Computed values

Calculations on NbSnSb [Fmmm] with DFT (r2SCAN) yield an incompressibility of 113 GPa. Calculations on tetragonal IrLi$_4$O$_4$ [I4/m, #87] with DFT-PBEsol (remark: not the ground state) yield an incompressibility of 56 GPa. Calculations on orthorhombic titanium monoboride (TiB) [Pnma, #62] with DFT-PBEsol yield an incompressibility of 218 GPa. Calculations on Th2SbN2 [I4/mmm] with DFT (r2SCAN) yield an incompressibility of 77 GPa. With r2SCAN+rVV10, we obtain for rhombohedral Bi$_2$AlGa [R3m, #160] an incompressibility of 46 GPa. With DFT (r2SCAN), we obtain for Zr3Hg [Pm-3n] an incompressibility of 110 GPa. With DFT (r2SCAN), we obtain for hexagonal AlNi$_2$Ca [P6$_3$/mmc, #194] an incompressibility of 69 GPa. With DFT (r2SCAN), we obtain for orthorhombic RuHoSi [Pnma, #62] an incompressibility of 144 GPa. Calculations on tetragonal SnAlCuSe$_4$ [I$\bar{4}$, #82] with r2SCAN+rVV10 yield an incompressibility of 42 GPa. With DFT (r2SCAN), we obtain for tetragonal AuNi$_9$Fe$_2$ [P4/mmm, #123] an incompressibility of 206 GPa. With DFT-PBEsol, we obtain for hexagonal Zn$_6$Ti$_2$Sc [P6/mmm, #191] an incompressibility of 106 GPa. Calculations on tetragonal CuPdCa$_2$N [P4/mmm, #123] with DFT (r2SCAN) yield an incompressibility of 81 GPa. Calculations on tetragonal V$_4$BeO$_9$ [P4/n, #85] with r2SCAN+U yield an incompressibility of 127 GPa. Calculations on tetragonal AgPt$_2$Ca$_3$ [P4/mmm, #123] with DFT (r2SCAN) yield an incompressibility of 62 GPa. Calculations on MgHfO3 [R-3] with DFT (r2SCAN) yield an incompressibility of 161 GPa. Calculations on CaMg2AlN3 [P63mc] with r2SCAN+rVV10 yield an incompressibility of 120 GPa. With BEEF-vdW, we obtain for monoclinic CdSn$_2$MgTe$_4$ [P2/m, #10] an incompressibility of 39 GPa. With DFT (r2SCAN), we obtain for trigonal CuRh$_2$Y$_3$ [P$\bar{3}$m1, #164] an incompressibility of 101 GPa. With DFT (r2SCAN), we obtain for Ba2MgIr4Ge4 [Cmcm] an incompressibility of 113 GPa. Calculations on Mo3MnAl2C2 [P3m1] with PET-OMat-S (machine-learned potential) yield an incompressibility of 174 GPa. With DFT-PBEsol, we obtain for monoclinic Cu$_4$MnMgSi$_2$S$_8$ [Pm, #6] an incompressibility of 85 GPa. With DFT (r2SCAN), we obtain for Nb3S4 [P63/m] an incompressibility of 94 GPa. Calculations on tetragonal CrFeTeO$_6$ [P4$_2$nm, #102] with r2SCAN+U yield an incompressibility of 212 GPa. With DFT-PBEsol, we obtain for Hf3NiN [Cmcm] an incompressibility of 186 GPa.